First-principles data

| Formula | Symmetry | Case | Method | Remark | Result |
|---|---|---|---|---|---|
| AcCdNaBr₆ | P3̄1c, No. 163 | - | r2SCAN+rVV10 | - | average Bader charge of Na 0.88 e; average Bader charge of Cd 1.09 e; average Bader charge of Ac 2.19 e; average Bader charge of Br -0.69 e |
| InBa₂Sb₂ | Cmc2₁, No. 36 | - | r2SCAN+rVV10 | - | interband contribution to ε2 at 3 eV 14; interband contribution to ε2 at 5 eV 5.9 |
| (101̄1)-oriented ordered Hg₀.₈Cd₀.₂Te surface | P3m1, No. 156 | outermost layer Hg, subsurface Hg, Te, Te, Hg, Hg, Te, Te, Hg and Cd and, on the other side, outermost layer Te, subsurface Te, Hg, Hg, Te, Te and Cd | r2SCAN+rVV10 | - | surface energy γ̄ (mean of top and bottom surfaces) 0.40 J/m2; isotropic part of the mean tensile surface stress 0.0 N/m |
| AlSe (aluminium monoselenide) | Fm3̄m, No. 225 | - | rev-vdW-DF2 | - | volume per atom 20.4 Å3/atom |
| Ru₃CoCa₂Ge₄ | P4̄m2, No. 115 | - | r²SCAN | - | shear elastic modulus 54.6 GPa; Young's modulus 140 GPa; ν 0.28; ρ_calc 6.92 g cm⁻³; bulk modulus B 107 GPa; AU 0.27 |
| NiYGeSi | Cmcm, No. 63 | - | r²SCAN | - | nearest-neighbour Ni–Si distance 2.30 Å; nearest-neighbour Ni–Ge distance 2.31 Å; nearest-neighbour Y–Ge distance 3.05 Å |
| ordered Hf₀.₅Zr₀.₅O₂ | Cmmm, No. 65 | substitutional Fe impurity at the Hf site | r2SCAN with HSE06 band edges | - | luminescence band width at 300 K for capture of a hole by the defect with charge -2 0.62 eV |
| ordered Hg₀.₁₂₅Zn₀.₈₇₅S₀.₇₅Te₀.₂₅ | P3m1, No. 156 | under biaxial strain of +3% in the (0001) plane | GGA-PBEsol | doubtful | lattice thermal conductivity parallel to c (300 K) 1.990 W/mK |